Simulation summary

Formula, Space group, Theory, Remark, Result
Sr2NbTiO6, P4/mmm, LDA, -, cell volume 121.5 Å³; number of atoms in the cell 10; volume per atom 12.15 Å³
rhombohedral Mo3Zn2O8, R3m, r2SCAN+D4, -, "conventional cell volume (hexagonal axes, 39 atoms) 446.9 Å³; volume per atom 11.46 Å³"
rhombohedral HfSnO3, R-3, LDA, -, "unit cell volume (hexagonal axes, Z = 6) 488.6 Å³; volume per atom 16.29 Å³"
NaCu3S2, I-42d, r2SCAN, -, unit-cell volume (Z = 8) 822.2 Å³; volume per atom 17.13 Å³
monoclinic SnRh, C2/m, PET-OMat-S (machine-learned potential), -, conventional cell volume (Z = 4) 142.6 Å³
orthorhombic NbW2HfSi4, Pmm2, PET-OMat-S (machine-learned potential), -, volume of the unit cell 128.0 Å³; number of formula units Z 1
tetragonal La2SbSe, P4/mmm, r2SCAN, -, cell volume (4 atoms) 127.9 Å³; volume per atom 31.98 Å³
tetragonal WTiHfN3, I4mm, SG4, -, cell volume 123.7 Å³; number of formula units Z 2
3C-SiC, F-43m, PET-OMat-S (machine-learned potential), -, cell volume (Z = 4) 83.78 Å³
tetragonal Zn2CdTe3, I-4m2, PET-MAD-S 1.6 (machine-learned potential), -, conventional cell volume (12 atoms) 367.5 Å³
rock-salt TaC, Fm-3m, r2SCAN+rVV10, -, conventional cell volume (8 atoms) 88.40 Å³
hexagonal perovskite NiRbCl3, -, SevenNet-l3i5 (machine-learned potential), -, unit cell volume 258.2 Å³; number of formula units Z 2
monoclinic In2TlRbI2Cl2, P2/m, optB88-vdW, -, unit cell volume (8 atoms) 323.1 Å³
monoclinic In2AuAg3MgCa, Cm, PBEsol, -, cell volume 313.0 Å³; number of formula units Z 2
cubic AlPtW6, Pm-3, EAM (force field), -, cell volume V (Z = 1) 133.7 Å³; volume per atom 16.71 Å³
tetragonal Ag2BeSiTe4, I-4, LDA, -, cell volume V (Z = 2) 419.8 Å³
rhombohedral Zn2GeO4, R-3, PBEsol, -, cell volume V (hexagonal axes) 1675 Å³; number of formula units Z 18; volume per atom 13.30 Å³
rhombohedral LaYSbBi, R3m, r2SCAN, -, cell volume (hexagonal axes) 400.4 Å³; number of formula units Z 3
YIn2GaN4, P-42m, HSE06, -, unit cell volume 119.7 Å³; number of atoms in the cell 8
tetragonal W7Sc, P4/mmm, r2SCAN, -, unit cell volume 131.8 Å³; number of atoms in the cell 8
trigonal Zn5MgTe6, P-31m, r2SCAN, -, cell volume 290.3 Å³; number of atoms in the cell 12
orthorhombic FeLaO3, Imma, HSE06, doubtful, cell volume (20 atoms) 243.5 Å³
monoclinic InAg3Au, Cm, SevenNet-l3i5 (machine-learned potential), -, volume of the unit cell 192.2 Å³; number of atoms in the cell 10
tetragonal Ag2SrAs2, P4/nmm, PET-OMat-S (machine-learned potential), -, unit cell volume 227.3 Å³; number of formula units Z 2; volume per atom 22.73 Å³
tetragonal PtNiGe, P4/nmm, r2SCAN, -, volume of the unit cell (Z = 2) 81.48 Å³
monoclinic Ag2MgSiSSe3, Cm, r2SCAN, -, cell volume V (Z = 2) 387.7 Å³
monoclinic CSi3O8, C2/m, r2SCAN, -, conventional cell volume 182.6 Å³; number of atoms in the cell 24
rhombohedral MgHgTe2, R3m, vdW-DF, -, cell volume (hexagonal axes) 447.5 Å³; number of atoms in the cell 12; volume per atom 37.29 Å³
Ti3VC4, Pm-3m, rev-vdW-DF2, -, conventional cell volume 78.06 Å³; number of atoms in the cell 8
rhombohedral Mn12Ge5, R32, PBEsol, doubtful, "cell volume (hexagonal axes, Z = 3) 613.4 Å³"
beta-NaS, -, PBE+D3(BJ), -, unit cell volume (8 atoms) 170.3 Å³
HgZnSnSe3S, P1, PBEsol, -, unit cell volume 182.2 Å³; number of atoms in the cell 7